DFT results

Q: What does DFT-r2SCAN give for Ce2Ir3Cu (space group R-3m)?
A: The E above hull is 13 meV atom⁻¹, the E_coh is 6.22 eV/atom, the N(EF) is 1.08 per eV per atom, the unrenormalized Sommerfeld coefficient γ0 is 15.24 mJ/(mol K²), the mass per unit volume is 14.5 g cm⁻³ and the formation energy per atom including spin-orbit coupling is -0.693 eV/atom.

Task: estimate the DFT-r2SCAN result for Ag3In (space group I4/mmm).
Answer: E above hull 6 meV atom⁻¹, E_coh 2.80 eV/atom, N(EF) 0.29 per eV per atom, unrenormalized Sommerfeld coefficient γ0 2.72 mJ/(mol K²) and mass per unit volume 9.92 g cm⁻³

Q: What does DFT-r2SCAN give for NiAs-type CoS (space group P63/mmc)?
A: The E above hull is 139 meV atom⁻¹, the E_coh is 4.21 eV/atom, the N(EF) is 0.52 per eV per atom, the unrenormalized Sommerfeld coefficient γ0 is 2.46 mJ/(mol K²) and the mass per unit volume is 5.78 g cm⁻³.
As measured, CoS (P63/mmc) has a cohesive energy of 4.1 eV per atom and a density of 5.95 g/cm³.

Task: estimate the DFT-r2SCAN result for Sr3Cu2IrO9 (space group P-3m1).
Answer: E above hull 52 meV atom⁻¹, E_coh 4.79 eV/atom, N(EF) 0.17 per eV per atom, unrenormalized Sommerfeld coefficient γ0 6.1 mJ/(mol K²), mass per unit volume 6.81 g cm⁻³ and formation energy per atom including spin-orbit coupling -1.741 eV/atom

Task: estimate the DFT-r2SCAN result for Nb2Co12As7 (space group P-6).
Answer: E above hull 79 meV atom⁻¹, E_coh 4.44 eV/atom, N(EF) 0.39 per eV per atom, unrenormalized Sommerfeld coefficient γ0 19.1 mJ/(mol K²) and mass per unit volume 8.93 g cm⁻³

Q: What does DFT-r2SCAN give for AgIn3 (space group Pm-3m)?
A: The E above hull is 7 meV atom⁻¹, the E_coh is 2.56 eV/atom, the N(EF) is 0.35 per eV per atom, the unrenormalized Sommerfeld coefficient γ0 is 3.24 mJ/(mol K²) and the mass per unit volume is 7.43 g cm⁻³.

Q: What does DFT-r2SCAN give for ScNi4Bi (space group F-43m)?
A: The E above hull is 144 meV atom⁻¹, the E_coh is 4.36 eV/atom, the N(EF) is 1.01 per eV per atom, the unrenormalized Sommerfeld coefficient γ0 is 14.28 mJ/(mol K²), the mass per unit volume is 9.67 g cm⁻³ and the formation energy per atom including spin-orbit coupling is -0.177 eV/atom.

Task: estimate the DFT-r2SCAN result for Zr2Pd4Pt (space group C2/m).
Answer: E above hull 86 meV atom⁻¹, E_coh 5.62 eV/atom, N(EF) 0.34 per eV per atom, unrenormalized Sommerfeld coefficient γ0 5.67 mJ/(mol K²), mass per unit volume 11.52 g cm⁻³ and formation energy per atom including spin-orbit coupling -0.830 eV/atom

Q: What does r2SCAN+rVV10 give for La4Rh3Bi8 (space group P-4m2)?
A: The E above hull is 50 meV atom⁻¹, the E_coh is 4.40 eV/atom, the N(EF) is 0.71 per eV per atom, the unrenormalized Sommerfeld coefficient γ0 is 25.2 mJ/(mol K²), the mass per unit volume is 9.96 g cm⁻³ and the formation energy per atom including spin-orbit coupling is -0.732 eV/atom.

Q: What does DFT-r2SCAN give for LaIrPH (space group P4/nmm)?
A: The E above hull is 57 meV atom⁻¹, the E_coh is 5.25 eV/atom, the N(EF) is 0.20 per eV per atom, the unrenormalized Sommerfeld coefficient γ0 is 1.88 mJ/(mol K²), the mass per unit volume is 9.17 g cm⁻³ and the formation energy per atom including spin-orbit coupling is -1.042 eV/atom.

Q: What does DFT-r2SCAN give for Pd4AuAl (space group C2/m)?
A: The E above hull is 32 meV atom⁻¹, the E_coh is 4.34 eV/atom, the N(EF) is 0.38 per eV per atom, the unrenormalized Sommerfeld coefficient γ0 is 5.28 mJ/(mol K²), the mass per unit volume is 11.91 g cm⁻³ and the formation energy per atom including spin-orbit coupling is -0.442 eV/atom.

Q: What does DFT-r2SCAN give for Ca2Cu3Ga4Al (space group P-4m2)?
A: The E above hull is 62 meV atom⁻¹, the E_coh is 3.46 eV/atom, the N(EF) is 0.37 per eV per atom, the unrenormalized Sommerfeld coefficient γ0 is 8.8 mJ/(mol K²) and the mass per unit volume is 5.37 g cm⁻³.

Q: What does DFT-r2SCAN give for NbAgAu (space group P4/nmm)?
A: The E above hull is 22 meV atom⁻¹, the E_coh is 4.35 eV/atom, the N(EF) is 0.36 per eV per atom, the unrenormalized Sommerfeld coefficient γ0 is 2.55 mJ/(mol K²), the mass per unit volume is 12.58 g cm⁻³ and the formation energy per atom including spin-orbit coupling is -0.124 eV/atom.

Task: estimate the DFT-r2SCAN result for MgPd8P2 (space group C2/m).
Answer: E above hull 39 meV atom⁻¹, E_coh 4.29 eV/atom, N(EF) 0.32 per eV per atom, unrenormalized Sommerfeld coefficient γ0 8.4 mJ/(mol K²) and mass per unit volume 9.42 g cm⁻³

Q: What does DFT-r2SCAN give for Nb3WCr8 (space group P3m1)?
A: The E above hull is 210 meV atom⁻¹, the E_coh is 4.40 eV/atom, the N(EF) is 0.95 per eV per atom, the unrenormalized Sommerfeld coefficient γ0 is 26.9 mJ/(mol K²), the mass per unit volume is 8.93 g cm⁻³ and the formation energy per atom including spin-orbit coupling is 0.201 eV/atom.

Task: estimate the r2SCAN+rVV10 result for Y3C2 (space group R-3m).
Answer: E above hull 21 meV atom⁻¹, E_coh 6.12 eV/atom, N(EF) 0.27 per eV per atom, unrenormalized Sommerfeld coefficient γ0 3.20 mJ/(mol K²) and mass per unit volume 4.55 g cm⁻³

Q: What does DFT-r2SCAN give for AgMgCr4Se8 (space group F-43m)?
A: The E above hull is 7 meV atom⁻¹, the E_coh is 3.60 eV/atom, the N(EF) is 0.40 per eV per atom, the unrenormalized Sommerfeld coefficient γ0 is 13.3 mJ/(mol K²) and the mass per unit volume is 5.27 g cm⁻³.

Task: estimate the r2SCAN+rVV10 result for La4Bi2TeSe (space group P2/m).
Answer: E above hull 31 meV atom⁻¹, E_coh 5.07 eV/atom, N(EF) 0.45 per eV per atom, unrenormalized Sommerfeld coefficient γ0 8.48 mJ/(mol K²), mass per unit volume 7.28 g cm⁻³ and formation energy per atom including spin-orbit coupling -1.661 eV/atom

Q: What does DFT-r2SCAN give for Sc3Ru2Ge3 (space group Cmcm)?
A: The E above hull is 48 meV atom⁻¹, the E_coh is 5.35 eV/atom, the N(EF) is 0.37 per eV per atom, the unrenormalized Sommerfeld coefficient γ0 is 7.04 mJ/(mol K²) and the mass per unit volume is 6.52 g cm⁻³.

Q: What does DFT-r2SCAN give for NiPdGe2 (space group Pmn21)?
A: The E above hull is 45 meV atom⁻¹, the E_coh is 4.42 eV/atom, the N(EF) is 0.28 per eV per atom, the unrenormalized Sommerfeld coefficient γ0 is 2.60 mJ/(mol K²) and the mass per unit volume is 8.71 g cm⁻³.

Task: estimate the DFT-r2SCAN result for Li3MnPdO6 (space group C2).
Answer: E above hull 115 meV atom⁻¹, E_coh 4.23 eV/atom, N(EF) 0.27 per eV per atom, unrenormalized Sommerfeld coefficient γ0 7.0 mJ/(mol K²) and mass per unit volume 4.44 g cm⁻³

Task: estimate the r2SCAN+rVV10 result for CoTaTe3 (space group P21/m).
Answer: E above hull 44 meV atom⁻¹, E_coh 4.47 eV/atom, N(EF) 0.35 per eV per atom, unrenormalized Sommerfeld coefficient γ0 4.15 mJ/(mol K²), mass per unit volume 8.00 g cm⁻³ and formation energy per atom including spin-orbit coupling -0.294 eV/atom

Q: What does DFT-r2SCAN give for YMn2CP (space group Cmcm)?
A: The E above hull is 67 meV atom⁻¹, the E_coh is 5.04 eV/atom, the N(EF) is 0.20 per eV per atom, the unrenormalized Sommerfeld coefficient γ0 is 2.35 mJ/(mol K²) and the mass per unit volume is 5.73 g cm⁻³.

Q: What does DFT-r2SCAN give for CoIrGa2 (space group Fm-3m)?
A: The E above hull is 33 meV atom⁻¹, the E_coh is 4.73 eV/atom, the N(EF) is 0.25 per eV per atom, the unrenormalized Sommerfeld coefficient γ0 is 2.36 mJ/(mol K²), the mass per unit volume is 12.44 g cm⁻³ and the formation energy per atom including spin-orbit coupling is -0.331 eV/atom.